Computed values

r2SCAN+rVV10 predicts that WMoSe3S (P3m1) (at 300 K) has a median speed (heat carriers along the best direction) of 2.4 km/s and a median lifetime (heat carriers along the best direction) of 53 ps.
r2SCAN predicts that LaMg2ZnP3 (P63/mmc) (at 600 K) has a median speed (heat carriers along the best direction) of 2.1 km/s and a median lifetime (heat carriers along the best direction) of 4.9 ps.
r2SCAN+rVV10 gives WMo3Se8 (No. 187) (at 300 K) a median speed (heat carriers along the best direction) of 2.4 km/s and a median lifetime (heat carriers along the best direction) of 37 ps.
r2SCAN predicts that TlV3O8 (No. 11) (at 300 K) has a median speed (heat carriers along the worst direction) of 1.0 km/s and a median lifetime (heat carriers along the worst direction) of 2.2 ps.
r2SCAN gives Ti(PO4)F (No. 15) (at 300 K) a median speed (heat carriers along the best direction) of 3.6 km/s and a median lifetime (heat carriers along the best direction) of 5.6 ps.
r2SCAN+rVV10 predicts that GeOSe (P21/c) (at 300 K) has a median speed (heat carriers along the best direction) of 1.9 km/s.
r2SCAN predicts that Li2CdSiO4 (Pmn21) (at 300 K) has a median speed (heat carriers along the worst direction) of 1.8 km/s and a median lifetime (heat carriers along the worst direction) of 22 ps.
r2SCAN+rVV10 predicts that BaGeSiS4 (No. 11) (at 600 K) has a median speed (heat carriers along the worst direction) of 1.7 km/s and a median lifetime (heat carriers along the worst direction) of 8.7 ps.
r2SCAN predicts that CaAgAsO4 (No. 63) (at 300 K) has a median speed (heat carriers along the worst direction) of 1.7 km/s and a median lifetime (heat carriers along the worst direction) of 4.1 ps.
r2SCAN+rVV10 predicts that orthorhombic palladium disulfide (No. 61) (at 300 K) has a median speed (heat carriers along the best direction) of 2.9 km/s and a median lifetime (heat carriers along the best direction) of 25 ps.
r2SCAN gives KErO2 (No. 166) (at 300 K) a median speed (heat carriers along the worst direction) of 2.2 km/s and a median lifetime (heat carriers along the worst direction) of 16 ps.
r2SCAN+U+rVV10 predicts that rubidium cobalt trichloride (No. 194) (at 300 K) has a median speed (heat carriers along the best direction) of 2.7 km/s and a median lifetime (heat carriers along the best direction) of 2.0 ps.
r2SCAN+rVV10 gives Ba2YInSe5 (No. 36) (at 600 K) a median speed (heat carriers along the best direction) of 1.3 km/s and a median lifetime (heat carriers along the best direction) of 4.8 ps.
r2SCAN gives Aurivillius-phase calcium bismuth tantalate (No. 36) (at 300 K) a median speed (heat carriers along the worst direction) of 1.9 km/s and a median lifetime (heat carriers along the worst direction) of 7.6 ps.
r2SCAN gives D022 TiAl3 (I4/mmm) (at 300 K) a median speed (heat carriers along the best direction) of 2.8 km/s and a median lifetime (heat carriers along the best direction) of 10 ps.
r2SCAN gives AgCrTeO6 (No. 9) (at 600 K) a median speed (heat carriers along the worst direction) of 1.7 km/s and a median lifetime (heat carriers along the worst direction) of 6.2 ps.
r2SCAN predicts that CaPtGeO6 (No. 163) (at 600 K) has a median speed (heat carriers along the worst direction) of 1.8 km/s and a median lifetime (heat carriers along the worst direction) of 6.6 ps.
r2SCAN+rVV10 gives PtSe2O5 (No. 15) (at 600 K) a median speed (heat carriers along the worst direction) of 1.3 km/s and a median lifetime (heat carriers along the worst direction) of 11 ps.
r2SCAN+rVV10 predicts that GaTe (R3m) (at 300 K) has a median speed (heat carriers along the worst direction) of 0.86 km/s and a median lifetime (heat carriers along the worst direction) of 88 ps.
r2SCAN+U predicts that FePdPt2O6 (No. 65) (at 300 K) has a median speed (heat carriers along the best direction) of 2.7 km/s and a median lifetime (heat carriers along the best direction) of 25 ps.
r2SCAN predicts that Rb3AuGe4 (No. 59) (at 300 K) has a median speed (heat carriers along the worst direction) of 0.95 km/s and a median lifetime (heat carriers along the worst direction) of 14 ps.
r2SCAN predicts that platinum digermanide (No. 58) (at 300 K) has a median speed (heat carriers along the worst direction) of 1.5 km/s and a median lifetime (heat carriers along the worst direction) of 12 ps.
r2SCAN+rVV10 gives TiP2O6F2 (No. 147) (at 300 K) a median speed (heat carriers along the worst direction) of 2.1 km/s and a median lifetime (heat carriers along the worst direction) of 16 ps.
r2SCAN gives β-mercury tetraborate (at 300 K) a median speed (heat carriers along the worst direction) of 1.9 km/s and a median lifetime (heat carriers along the worst direction) of 2.3 ps.